Calculations on L12 GeMn<sub>3</sub> [Pm-3m, no. 221] ((001) plane strained biaxially by +2%) with DFT (LDA) yield a volume per atom of 11.3 Å³/atom.
With r²SCAN+rVV10 with HSE06 band edges, we obtain for cubic HoTl(110) on cubic La<sub>2</sub>Zr<sub>2</sub>O<sub>7</sub>(110) (remark: this method failed a lab check: a barrier's change between two metals on one substrate; 4f levels left out) an n-type Schottky barrier height of 1.08 eV and a p-type Schottky barrier height of 4.46 eV.
With DFT (r2SCAN), we obtain for Cu<sub>2</sub>Hf<sub>2</sub>In<sub>2</sub>NiPd [P-4m2, no. 115] an average Bader charge of Hf of 1.55 e, an average Bader charge of Ni of -0.92 e, an average Bader charge of Pd of -1.19 e, an average Bader charge of Cu of -0.56 e and an average Bader charge of In of 0.06 e.
Calculations on AlGeNdO<sub>6</sub>Sr [P4/n, no. 85] with DFT (r2SCAN) yield an E<sub>form</sub> of -3.03 eV per atom.
Calculations on Rb2PdO2 [Immm] with DFT (r2SCAN) yield a calculated lowest direct bandgap of 1.744 eV.
Calculations on NaO<sub>6</sub>VW [Cm, no. 8] with DFT (r2SCAN) yield a shortest V–O bond length of 1.61 angstrom, a shortest W–O bond length of 1.73 angstrom and a shortest Na–O bond length of 2.34 angstrom.
With PBEsol with Hubbard-I f levels, we obtain for NdTe [Fm-3m] a calculated Hubbard-I band gap, where it vanishes or is determined by a 4f level of 0.00 eV.
With DFT (r2SCAN), we obtain for Co<sub>2</sub>Pt<sub>2</sub>V<sub>3</sub> [Cmmm, no. 65] a mean Bader basin volume V<sub>Bader</sub> of V of 9.9 Å³, a mean Bader basin volume V<sub>Bader</sub> of Co of 12.3 Å³ and a mean Bader basin volume V<sub>Bader</sub> of Pt of 19.3 Å³.
Calculations on Mg2Cd5STe6 [R3m] with hybrid DFT (HSE06) yield a lowest zone-center optical phonon frequency (negative if imaginary) of 17.77 cm^-1.
Calculations on Co<sub>2</sub>HfSi<sub>2</sub> [I4/mmm, no. 139] with DFT (r2SCAN) yield a magnetic moment per atom of 0.00 μB per atom.
With DFT (r2SCAN), we obtain for PbY2CdO6 [R3] an average Bader charge of Pb of 2.06 e, an average Bader charge of Y of 2.25 e, an average Bader charge of Cd of 1.29 e and an average Bader charge of O of -1.31 e.
Calculations on C17H18N4S [P-1] with r²SCAN+rVV10 yield an E above hull of 217 meV atom⁻¹, a crystal binding energy relative to isolated atoms of 4.88 eV per atom and a mass per unit volume of 1.35 g/cc.